We ran BEEF-vdW on hexagonal Pd2Ge (#189) and found that its volume of the unit cell (9 atoms) is 141.7 Å³.
When Ga3In2P4Sb (Imm2) is calculated with HSE06, the volume of the unit cell is 480.4 Å³ and the number of atoms in the cell is 20.
When triclinic AgCaF5 (#2) is calculated with r2SCAN, the volume of the unit cell is 204.1 Å³, the number of formula units Z is 2 and the volume per atom is 14.58 Å³.
When monoclinic Sc6As3TeSe2 (#12) is calculated with SevenNet-0 (machine-learned potential), the volume of the unit cell is 517.0 Å³, the number of atoms in the cell is 24 and the volume per atom is 21.54 Å³.
When tetragonal AgSe (#87) is calculated with PBEsol, the volume of the unit cell is 381.3 Å³ and the number of atoms in the cell is 16.
We ran r²SCAN+rVV10 on hexagonal Ti4NiGaC2 (#187) and found that its volume of the unit cell is 102.3 Å³ and its number of atoms in the cell is 8.
When tetragonal Li6VBr7Cl (#107) is calculated with PET-OMat-S (machine-learned potential), the volume of the unit cell (Z = 2) is 654.9 Å³ and the volume per atom is 21.83 Å³.
We ran r2SCAN on BaSr2NbSn2O9 (P3m1) and found that its volume of the unit cell is 207.7 Å³ and its number of formula units Z is 1.